Computed values

| Compound | Space group | Theory | Remark | Result |
|---|---|---|---|---|
| Nb5S4 | I4/m, no. 87 | PBEsol+DMFT at 600 K with a fixed double counting | - | magnetic ions' share of the states at the poorer edge of the gap by DMFT, taken as 0 if there is no gap or a wide band sets it 0.00 % |
| β-Ga2O3–β-Al0.75In0.25GaO3 heterointerface on β-Ga2O3(001) | - | a dielectric-dependent hybrid + SOC | this method failed a lab check: barrier for holes | hole barrier from the first layer into the second 0.013 eV |
| ScMg4Ag3In2 | P4/mmm, no. 123 | DFT-r2SCAN | - | volume 19.7 Å³ per atom |
| ordered YSb0.5As0.5 | P4/mmm, no. 123 | WC | doubtful: it includes the strain energy of another functional's geometry | energy of mixing from YSb and YAs in the Fm-3m structure 56.36 meV/atom |
| YScPd4Zn2 | R-3m, no. 166 | DFT-r2SCAN | - | mean Bader basin volume (Y) 14.6 Å³; mean Bader basin volume (Sc) 9.9 Å³; mean Bader basin volume (Pd) 20.9 Å³; mean Bader basin volume (Zn) 14.1 Å³ |
| C24H26N4O14Zn | P-1 | DFT-HSE06 | - | computed least direct gap 3.00 eV; computed band gap with spin-orbit coupling 2.99 eV |
| CdBeSe2 | Pna21 | DFT-r2SCAN | - | shear modulus 29.1 GPa; Young's modulus 75.8 GPa; Poisson ratio 0.30; density 5.22 g/cm³; hydrostatic bulk modulus 63.5 GPa; universal anisotropy index 0.18 |
| YNi2 | Fd-3m | DFT-HSE06 | - | computed band gap 0.00 eV |